Simulation summary

Q: What does HSE12s give for orthorhombic Al5Ti2W (space group Pmmm, No. 47)?
A: The unit-cell volume (8 atoms) is 123.6 Å³.

Task: estimate the HSE06 result for cubic CrNSc3 (space group Pm-3m, No. 221) (remark: not the ground state).
Answer: unit-cell volume (5 atoms) 89.32 Å³

Q: What does r2SCAN give for trigonal C4NbSiZr2 (space group P3m1, No. 156)?
A: The unit-cell volume is 114.6 Å³ and the number of formula units Z is 1.

Q: What does r2SCAN+rVV10 give for 2H-Se2W?
A: The unit-cell volume (6 atoms) is 124.0 Å³.